We ran r2SCAN on Ag2Cu2O3 (space group #141) and found that its unit cell volume (28 atoms) is 369.3 Å³.

When PbHg5S2Te4 (space group P3m1) is calculated with r2SCAN+rVV10, the unit cell volume (12 atoms) is 396.5 Å³.

We ran r2SCAN+rVV10 on BaZn2Si2 (space group I4/mmm) and found that its unit cell volume (Z = 2) is 201.5 Å³.

We ran r2SCAN on BaSr2MgSi2O8 (space group #164) and found that its unit cell volume is 183.6 Å³ and its number of formula units Z is 1.

We ran HSE06 on Na4Li12In4GeTe12 (space group I23) and found that its unit cell volume is 1711 Å³ and its number of atoms in the cell is 66.

We ran PBEsol on Au4Ag4Pb (space group I4/mmm) and found that its unit cell volume (Z = 2) is 322.3 Å³.

We ran PBEsol on Cr2Ir (space group #63) and found that its unit cell volume is 148.2 Å³, its number of atoms in the cell is 12 and its volume per atom is 12.35 Å³.

We ran PBEsol on tetragonal LaOF and found that its unit cell volume (6 atoms) is 94.11 Å³ and its volume per atom is 15.69 Å³.

When Cs3K3H4F2 (space group #5) is calculated with SCAN+rVV10, the unit cell volume is 601.3 Å³ and the number of formula units Z is 2.

We ran PET-OMat-S (machine-learned potential) on HfNiSi (space group F-43m) and found that its unit cell volume (Z = 4) is 192.0 Å³.

We ran PBEsol on Ta2NbMo3 (space group #123) and found that its unit cell volume is 97.80 Å³ and its number of formula units Z is 1.

We ran PBEsol on LuNi2Ge2 (space group #139) and found that its unit cell volume (Z = 2) is 152.2 Å³.

When SrPbO3 (space group #63) is calculated with PBE, the unit cell volume (Z = 4) is 301.3 Å³.

When Na5MgSiP (space group #187) is calculated with LAK, the unit cell volume (Z = 1) is 180.9 Å³.

We ran BEEF-vdW on CaMg2Cu2 (space group #139) and found that its unit cell volume is 215.0 Å³ and its number of formula units Z is 2.

We ran r2SCAN-L on Mo3Ir (space group Pm-3n) and found that its unit cell volume is 124.3 Å³, its number of formula units Z is 2 and its volume per atom is 15.53 Å³.

We ran r2SCAN+D3(BJ) on C18H16S2 (space group #14) and found that its unit cell volume is 702.3 Å³ and its number of formula units Z is 2.

We ran r2SCAN on La3MgON3 (space group #160) and found that its unit cell volume (hexagonal axes, 24 atoms) is 417.1 Å³.

We ran PBEsol on BaSrZn2SiSn (space group #156) and found that its unit cell volume is 160.3 Å³, its number of formula units Z is 1 and its volume per atom is 26.72 Å³.

We ran r2SCAN on La5CuGe3 (space group P63/mcm) and found that its unit cell volume is 503.6 Å³, its number of atoms in the cell is 18 and its volume per atom is 27.98 Å³.

We ran r2SCAN on aragonite (CaCO3) and found that its unit cell volume (Z = 4) is 224.2 Å³.

When LaCuSb2O7Cl (space group #123) is calculated with PBEsol, the unit cell volume (Z = 1) is 177.5 Å³ and the volume per atom is 14.79 Å³.

When GdCu2 (space group #227) is calculated with PBEsol, the unit cell volume (24 atoms) is 396.5 Å³.

When VAg5 (space group #10) is calculated with PBEsol, the unit cell volume is 98.92 Å³ and the number of atoms in the cell is 6.

When Ba4Sb2O9 (space group #15) is calculated with r2SCAN, the unit cell volume is 988.8 Å³ and the number of atoms in the cell is 60.

When Rb2TlCl5 (space group #107) is calculated with r2SCAN, the unit cell volume is 548.3 Å³, the number of formula units Z is 2 and the volume per atom is 34.27 Å³.

When W3Nb3Al2C4 (space group #156) is calculated with SevenNet-l3i5 (machine-learned potential), the unit cell volume (12 atoms) is 158.0 Å³.

When MoIr (space group #123) is calculated with SevenNet-l3i5 (machine-learned potential), the unit cell volume (2 atoms) is 30.23 Å³ and the volume per atom is 15.12 Å³.

When CoMnFe2O6 (space group R3) is calculated with r2SCAN+U, the unit cell volume (hexagonal axes) is 297.9 Å³ and the number of formula units Z is 3.

When Ba2CPNBr2 (space group #8) is calculated with PBEsol, the unit cell volume is 409.7 Å³ and the number of atoms in the cell is 14.

We ran r2SCAN on LiSr2ScSi2 (space group #72) and found that its unit cell volume is 626.4 Å³ and its number of atoms in the cell is 24.

When Co3NiCu3 (space group #42) is calculated with SevenNet-0 (machine-learned potential), the unit cell volume (28 atoms) is 317.1 Å³.